Simulation summary

When monoclinic TlBSe₃ [Cc, #9] is calculated with r2SCAN+rVV10, the total spin moment is 0.00 μB per formula unit.

When tetragonal Ti₅Mn₄Co [P4/mmm, #123] is calculated with BLYP, the magnetic moment is 2.14 μB/formula unit.

We ran HSE06 on tetragonal Li₂Be(CN₂)₂ [P4₂/mcm, #132] and found that its total spin moment per formula unit is 0.00 μB.

We ran r2SCAN+U on Ca2FeOsO6 [R32] and found that its magnetic moment per formula unit is 0.00 μB.

We ran r2SCAN on orthorhombic NiTiO₃ [Imm2, #44] and found that its net moment per formula unit is 0.00 μB.

When Sr3FeO5 [Immm] is calculated with r2SCAN+U+rVV10, the net moment per formula unit is 4.00 μB.

When NiAs-type MgSe is calculated with r2SCAN+rVV10, the total spin moment is 0.00 μB/formula unit.

We ran optB88-vdW on orthorhombic CoNiAgAl [Pmm2, #25] (remark: another spin order may be lower) and found that its total magnetic moment per formula unit is 1.12 μB.